Formula; Space group; Functional; Calculated non-polar reference's band gap [eV]
Bi2WO6; Cmc21; r2SCAN; 1.03